Calculated properties

1. GaGeBr5 (Cc): r2SCAN+rVV10 energy above hull (E<sub>hull</sub>) 49 meV atom⁻¹, cohesion energy 2.80 eV per atom, mass density 3.89 g cm⁻³
2. Na4FeCl6F (F-43m): r2SCAN+U+rVV10 energy above hull (E<sub>hull</sub>) 155 meV atom⁻¹, mass density 1.89 g cm⁻³
3. orthorhombic CoCuO<sub>8</sub>Pu<sub>2</sub> (Cmmm): r2SCAN+U (remark: One compound that might be among its lowest competing phases, Cu5Co19O32 (structure by analogy, space group R3m, with 56 atoms in its primitive cell), went uncalculated, so the energy above the hull may be too low) energy above hull (E<sub>hull</sub>) 59 meV atom⁻¹
4. monoclinic AlCuFeO<sub>4</sub> (P2<sub>1</sub>): r2SCAN+U energy above hull (E<sub>hull</sub>) 53 meV atom⁻¹, mass density 5.03 g cm⁻³
5. triclinic CuF<sub>8</sub>Na<sub>2</sub>Y (P-1): DFT (r2SCAN) energy above hull (E<sub>hull</sub>) 91 meV atom⁻¹, cohesion energy 4.43 eV per atom, mass density 3.53 g cm⁻³
6. NaMgIrH4 (P21/m): DFT (r2SCAN) energy above hull (E<sub>hull</sub>) 39 meV atom⁻¹, cohesion energy 3.19 eV per atom, mass density 5.19 g cm⁻³, formation energy with SOC -0.432 eV per atom
7. monoclinic LaOSe<sub>2</sub>V (C2/m): DFT (r2SCAN) (remark: One compound that might be among its lowest competing phases, La13V7O15Se16 (space group Cmc2_1, with 102 atoms in its primitive cell), went uncalculated, so the energy above the hull may be too low) energy above hull (E<sub>hull</sub>) 4 meV atom⁻¹
8. Na2La(CO3)(PO4) (P21/m): DFT (r2SCAN) energy above hull (E<sub>hull</sub>) 57 meV atom⁻¹, cohesion energy 5.61 eV per atom, mass density 3.25 g cm⁻³
9. monoclinic AgLiN<sub>2</sub>O<sub>6</sub> (C2/c): DFT (r2SCAN) energy above hull (E<sub>hull</sub>) 35 meV atom⁻¹, cohesion energy 3.74 eV per atom, mass density 3.41 g cm⁻³
10. monoclinic F<sub>9</sub>H<sub>3</sub>Pa (Cc): r2SCAN+rVV10 energy above hull (E<sub>hull</sub>) 88 meV atom⁻¹, cohesion energy 4.24 eV per atom, mass density 3.83 g cm⁻³, formation energy with SOC -2.569 eV per atom
11. triclinic CuGeIn<sub>2</sub>O<sub>6</sub> (P1): r2SCAN+U energy above hull (E<sub>hull</sub>) 66 meV atom⁻¹, mass density 6.91 g cm⁻³
12. NaO2 (Pnnm): DFT (r2SCAN) energy above hull (E<sub>hull</sub>) 0.0 meV atom⁻¹, cohesion energy 3.11 eV per atom, mass density 2.31 g cm⁻³; vs lab value: density 2.25 g/cm³ (marcasite type (III), below -77 C)
13. tetragonal AgBiCr<sub>4</sub>O<sub>14</sub> (I4): DFT (r2SCAN) energy above hull (E<sub>hull</sub>) 0.0 meV atom⁻¹, cohesion energy 4.54 eV per atom, mass density 4.24 g cm⁻³, formation energy with SOC -1.571 eV per atom
14. dinickel orthosilicate spinel: r2SCAN+U energy above hull (E<sub>hull</sub>) 0.0 meV atom⁻¹, mass density 5.32 g cm⁻³; vs lab value: density 5.348 g/cm³ (γ (spinel), 296 K, X-ray diffraction)
15. trigonal GeHSi<sub>2</sub> (P-3m1): r2SCAN+rVV10 energy above hull (E<sub>hull</sub>) 44 meV atom⁻¹, cohesion energy 3.96 eV per atom, mass density 2.91 g cm⁻³
16. tetragonal rubidium tetraperoxoniobate (I-42m): DFT (r2SCAN) energy above hull (E<sub>hull</sub>) 79 meV atom⁻¹, cohesion energy 4.14 eV per atom, mass density 3.95 g cm⁻³
17. hexagonal O<sub>9</sub>Rb<sub>2</sub>Si<sub>3</sub>U (P6<sub>3</sub>/m): r2SCAN+U energy above hull (E<sub>hull</sub>) 0.0 meV atom⁻¹, mass density 4.40 g cm⁻³
18. trigonal InO<sub>6</sub>ScTe (P312): DFT (r2SCAN) energy above hull (E<sub>hull</sub>) 92 meV atom⁻¹, cohesion energy 4.91 eV per atom, mass density 5.86 g cm⁻³, formation energy with SOC -2.038 eV per atom
19. orthorhombic As<sub>2</sub>OSr<sub>3</sub> (Pbam): r2SCAN+rVV10 energy above hull (E<sub>hull</sub>) 31 meV atom⁻¹, cohesion energy 4.32 eV per atom, mass density 4.87 g cm⁻³
20. orthorhombic GeLiMnO<sub>4</sub> (Imma): r2SCAN+U energy above hull (E<sub>hull</sub>) 0.0 meV atom⁻¹, mass density 4.64 g cm⁻³
21. monoclinic Li<sub>2</sub>NpS<sub>6</sub>Sc<sub>2</sub> (C2/m): DFT (r2SCAN) energy above hull (E<sub>hull</sub>) 36 meV atom⁻¹, cohesion energy 4.98 eV per atom, mass density 3.88 g cm⁻³, formation energy with SOC -1.948 eV per atom
22. NaRhSeS (R3m): DFT (r2SCAN) energy above hull (E<sub>hull</sub>) 38 meV atom⁻¹, cohesion energy 3.86 eV per atom, mass density 5.08 g cm⁻³
23. trigonal yttrium oxide carbodiimide (P-3m1): DFT (r2SCAN) energy above hull (E<sub>hull</sub>) 0.0 meV atom⁻¹, cohesion energy 6.84 eV per atom, mass density 4.26 g cm⁻³
24. monoclinic IrSe<sub>4</sub>Ta (Cm): r2SCAN+rVV10 energy above hull (E<sub>hull</sub>) 10 meV atom⁻¹, cohesion energy 5.20 eV per atom, mass density 8.66 g cm⁻³, formation energy with SOC -0.733 eV per atom